Calculated properties

Task: estimate the r²SCAN+rVV10 with HSE06 band edges result for WSe2/Bi2Te3 bilayer.
Answer: conduction band step from Bi2Te3 to WSe2 1.46 eV

Task: estimate the r²SCAN+rVV10 with HSE06 band edges result for InOCl/PbI2 bilayer.
Answer: conduction band step from PbI2 to InOCl -0.222 eV

Q: What does r²SCAN+rVV10 with HSE06 band edges give for In2Se3-oct on BiI3?
A: The conduction band step from BiI3 to In2Se3-oct is -0.711 eV.

Q: What does r²SCAN+rVV10 with HSE06 band edges give for HfSe3/HfS2 bilayer?
A: The conduction band step from HfS2 to HfSe3 is 0.192 eV.

Q: What does r²SCAN+rVV10 with HSE06 band edges give for MoSeTe on MoS2?
A: The conduction band step from MoS2 to MoSeTe is 0.683 eV.

Q: What does r²SCAN+rVV10 with HSE06 band edges give for LaOCl/HfS2 bilayer?
A: The conduction band step from HfS2 to LaOCl is 2.73 eV.

Task: estimate the r²SCAN+rVV10 with HSE06 band edges result for Ca(OH)2/GaS bilayer.
Answer: conduction band step from GaS to Ca(OH)2 2.53 eV

Task: estimate the r²SCAN+rVV10 with HSE06 band edges result for ZrS2/PdSe2 bilayer.
Answer: conduction band step from PdSe2 to ZrS2 -1.19 eV

Q: What does r²SCAN+rVV10 with HSE06 band edges give for BiOCl on antimonene?
A: The conduction band step from antimonene to BiOCl is -1.22 eV.

Task: estimate the r²SCAN+rVV10 with HSE06 band edges result for MoTeSe/MoSSe bilayer.
Answer: conduction band step from MoSSe to MoTeSe -0.510 eV

Q: What does r²SCAN+rVV10 with HSE06 band edges give for ScOBr/HfSe2 bilayer?
A: The conduction band step from HfSe2 to ScOBr is 1.48 eV.

Task: estimate the r²SCAN+rVV10 with HSE06 band edges result for W0.5Mo0.5Se2/WTeS bilayer.
Answer: conduction band step from WTeS to W0.5Mo0.5Se2 0.687 eV

Q: What does r²SCAN+rVV10 with HSE06 band edges give for W0.75Mo0.25S2/ZrSSe bilayer?
A: The conduction band step from ZrSSe to W0.75Mo0.25S2 is 1.006 eV.

Task: estimate the r²SCAN+rVV10 with HSE06 band edges result for MoSi2N4/SnS2 bilayer.
Answer: conduction band step from SnS2 to MoSi2N4 1.348 eV

Task: estimate the r²SCAN+rVV10 with HSE06 band edges result for In2Se3-oct/arsenene bilayer.
Answer: conduction band step from arsenene to In2Se3-oct -1.61 eV

Q: What does r²SCAN+rVV10 with HSE06 band edges give for PtTeSe/W0.25Mo0.75S2 bilayer?
A: The conduction band step from W0.25Mo0.75S2 to PtTeSe is -0.422 eV.